Simulation summary

r²SCAN shifted to the HSE06 gap run on LiTlPtO4 in Imma finished: calculated optical absorption onset relative to Eg = 0.79 eV, direct optical absorption onset E_onset at 10 μm⁻¹ = 3.66 eV, α_dir(589 nm) = 0.00 per μm, ideal solar cell efficiency for a 0.5 μm thick absorber with direct absorption only = 2.2 %
r²SCAN+D3(BJ) run on In2Ga6Se7S in P3m1, ε_biax = -0.5% in the (0001) plane finished: minimum optical phonon frequency ω_min at the Γ point (imaginary modes negative) = 11.37 cm-1
r²SCAN+U run on K5NaCe2(SO4)6 in C2/m finished: average on-site force constant of K = 43 N/m, average on-site force constant of Na = 57 N/m, average on-site force constant of Ce = 180 N/m, average on-site force constant of S = 1237 N/m, average on-site force constant of O = 355 N/m
DFT-r2SCAN run on Zr12Ti3MnRu8O4 in R-3m finished: volume = 15.9 Å^3/atom